{"compound": "FrGaTe2", "space_group": "P63/mmc, #194", "method": "PBEsol", "cell volume [Å³]": 270.6, "number of atoms in the cell": 8, "volume per atom [Å³]": 33.83}
{"compound": "CoPdNi4", "space_group": "Cmmm, #65", "method": "r2SCAN", "conventional cell volume (12 atoms) [Å³]": 137.0, "volume per atom [Å³]": 11.42}
{"compound": "Ba2CuO2Cl2", "space_group": "I4/mmm, #139", "method": "r2SCAN+rVV10", "unit cell volume (Z = 2) [Å³]": 274.1}
{"compound": "Sr2Ag2PSb", "space_group": "P-6m2, #187", "method": "HSE06", "unit cell volume [Å³]": 157.1, "number of formula units Z": 1}